Y7AgS5 in Cmcm, #63 by r2SCAN -> volume per atom 22.9 A^3/atom
Ga2AlP2Sb in P3m1, #156, at p = 6 GPa by HSEsol -> calculated Eg (direct) 0.677 eV